Calculated properties

Experimentally, NbB2 (P6/mmm) has a = 3.09, c = 3.3 Å (hexagonal). AlB2-type NbB2 (space group P6/mmm) was studied in r²SCAN0, where its lattice constant a equals 3.100 Å and its lattice constant c equals 3.271 Å. Within DFT-r2SCAN, Zr3C2 (space group P-3m1) is found to have a states at the Fermi level of 0.38 per eV per atom. Within DFT-r2SCAN, tetragonal RuPtO4 (space group I41md) is found to have a formation energy of -0.9 eV per atom. Within r²SCAN+rVV10, triclinic PuAgH2Cl8 (space group P-1) is found to have an electron mass (at 24° from [10−1]) of 7.3 m_e and an electron mass (at 16° from [101]) of 9.0 m_e. Within r²SCAN+U, monoclinic InMnRb6O6 (space group P21) (remark: the magnetic order is undecided) is found to have a largest atomic moment of 3.15 μB, a magnetisation of 0.16 T and a lead of parallel spins over the best other order of 0.0 meV per magnetic atom. monoclinic Sb4Se3S3 (space group P21/m) was studied in r²SCAN+rVV10, where its mean Bader basin volume (Sb) equals 23.1 Å³, its mean Bader basin volume (Se) equals 30.7 Å³ and its mean Bader basin volume (S) equals 26.6 Å³. Within DFT (LDA), orthorhombic Nb2TaC (space group Cmmm) is found to have a density of states within about 0.2 eV of the Fermi level of 0.553 states/eV per atom and a mean Fermi velocity of 3.904 10⁵ m/s. Within DFT-r2SCAN, tetragonal Zn4ZrHf5 (space group P4/mmm) is found to have a mean Bader charge (Hf) of 0.77 e, a mean Bader charge (Zr) of 0.54 e and a mean Bader charge (Zn) of -1.09 e. Within optPBE-vdW, monoclinic SnPb3S4 (space group C2/m) is found to have a calculated smallest direct gap of 0.351 eV. Within DFT-HSE06, a tetragonal In2CdGeAs4(110) slab (space group I-42m) (CdGeAs2-terminated, with As beneath, from the bulk band edges) is found to have a surface ionization energy of 5.3 eV. Within r²SCAN + spin-orbit coupling, cubic AlPtFeHf (space group F-43m) is found to have an orbital moments (spins along c, Pt) of 0.030 μB. orthorhombic Al5O3N3 (space group Pmm2) was studied in DFT-r2SCAN (remark: signs depend on the cell's orientation), where its electrons' part of the Pockels coefficient (r33) equals -0.25 pm/V. tetragonal SrBa2NP (space group P4/mmm) was studied in DFT-r2SCAN, where its lowest optical phonon at the zone centre (negative if imaginary) equals -93.86 cm⁻¹. tetragonal BiSr2NaO (space group P4/mmm) was studied in r²SCAN + spin-orbit coupling, where its r2SCAN gap with the coupling equals 0.27 eV. P63/mmc Ta4AlC3 (0001)/I4/mmm Sm2O2Te (102) was studied in r²SCAN+rVV10 with HSE06 band edges (remark: this method failed a lab check: a barrier's change between two metals on one substrate; 4f levels left out), where its electron barrier equals 0.436 eV and its hole barrier equals 1.59 eV. Within DFT-r2SCAN, orthorhombic AuPdSc (space group Cmcm) is found to have a states at the Fermi level of 0.55 per eV per atom. Hf3IrCu2 (space group P-3m1) was studied in DFT-r2SCAN, where its unscreened plasma energy of free electrons equals 3.04 eV, its least unscreened plasma energy over polarisations equals 2.89 eV, its lowest plasmon equals 14.56 eV, its plasmonic quality −ε1/ε2 at 633 nm equals 0.47, its sunlight absorbed by an opaque piece equals 41 % and its daylight through a 10 nm film equals 32 %. TiWTaC3 (space group Imm2) was studied in DFT-PBEsol, where its longitudinal speed of sound in a polycrystal equals 7.275 km/s, its transverse speed of sound in a polycrystal equals 4.329 km/s and its elastic Debye temperature equals 655.3 K. triclinic GaCo4Fe7 (space group P-1) was studied in r²SCAN+DMFT at 600 K with a fixed double counting, paramagnetic, where its paramagnet's gap by DMFT equals 0.0 eV, its largest instantaneous local moment along one axis by DMFT equals 2.57 μB and its paramagnet's largest lasting local moment along one axis by DMFT equals 2.22 μB. Within DFT-r2SCAN, hexagonal Y3WO9B (space group P63) is found to have a rms displacement along one axis at 0 K (Y) of 0.036 Å, a rms displacement along one axis at 0 K (W) of 0.027 Å, a rms displacement along one axis at 0 K (B) of 0.051 Å and a rms displacement along one axis at 0 K (O) of 0.056 Å. Within DFT-HSE06, triclinic HgZn3Mg4As4 (space group P1) is found to have a calculated band gap of 0.4 eV. Within DFT-r2SCAN, rhombohedral VCuS2 (space group R3m) (remark: With all its spins parallel, the crystal lies 75 meV per spin above this order in r2SCAN, which is far less than in the model. So its spins don't follow the model, and none of these values can be relied on) is found to have a Curie Weiss temperature of -1410 K. Within r²SCAN+D3(BJ), triclinic C26H18Se2 (space group P-1) (remark: doubtful) is found to have a hole mass (harmonic mean over directions) of 3.911 m_e. I-42m Cu2CdSnS4(001) on P-3m1 CaMg2Bi2(0001) was studied in r²SCAN+rVV10, where its work of separation equals 0.70 J/m² and its shortest distance across equals 2.52 Å.